Simulation summary

According to r2SCAN+rVV10, Cs4Zr9N12 [P-1] has a net magnetic moment μ of 0.0 μ_B/atom.
According to r2SCAN+U, Cr2GeO5 [P2_1/c] has a net magnetic moment μ of 0.0 μ_B/atom.